Computed values

Within r2SCAN, rhombohedral BaHf(BO$_{3}$)$_{2}$ in R$\bar{3}$c, No. 167 is found to have a magnetic moment per formula unit of 0.00 μB.
Within PBEsol, BaCaMnCoO5 in I4/mmm (remark: another spin order may be lower) is found to have a magnetic moment of 4.79 μB per formula unit.
Within optPBE-vdW, rhombohedral Ti$_{4}$Co$_{3}$ in R$\bar{3}$, No. 148 is found to have a total magnetic moment of 1.20 μB per formula unit.
tetragonal MgP$_{4}$ in P4$_{1}$2$_{1}$2, No. 92 was studied in r2SCAN+rVV10, where its magnetic moment equals 0.00 μB per formula unit.
orthorhombic SrSnGe in Pnma, No. 62 was studied in r2SCAN+rVV10, where its magnetic moment equals 0.00 μB/formula unit.
Within PBE, orthorhombic Li$_{2}$YNiSi$_{2}$ in Cmcm, No. 63 is found to have a magnetic moment of 0.00 μB/formula unit.
Within r2SCAN, tetragonal BaPt$_{2}$Sb$_{2}$ in P4/nmm, No. 129 is found to have a magnetic moment of 0.00 μB per formula unit.
Within HSE06, Al4SbP3 in P-43m is found to have a net magnetic moment of 0.00 μB/formula unit.
cubic Mn$_{3}$Ge in Pm$\bar{3}$n, No. 223 was studied in r2SCAN (remark: other calculations of this phase find no net moment), where its magnetic moment equals 11.05 μB/formula unit.
Within LDA (VWN), FeCoIn in I4mm (remark: another spin order may be lower) is found to have a magnetic moment per formula unit of 3.81 μB.
Within PBEsol+SOC, MnCo2Al in Fm-3m is found to have a total magnetic moment per formula unit of 4.01 μB.
Within r2SCAN+rVV10, orthorhombic RuV$_{2}$O$_{7}$ in Imma, No. 74 is found to have a magnetic moment of 0.00 μB per formula unit.
tetragonal Fe$_{4}$Co$_{3}$Ni in P4/mmm, No. 123 was studied in LAK, where its magnetic moment equals 18.35 μB/formula unit.
Within r2SCAN, PdPtSi in I-4m2 is found to have a net magnetic moment of 0.00 μB per formula unit.
cubic MnNi$_{2}$Zn in Fm$\bar{3}$m, No. 225 was studied in HSE06, where its net moment per formula unit equals 5.20 μB.
Within r2SCAN+U, tetragonal V$_{13}$O$_{16}$ in I$\bar{4}$2m, No. 121 is found to have a total magnetic moment of 2.29 μB per formula unit.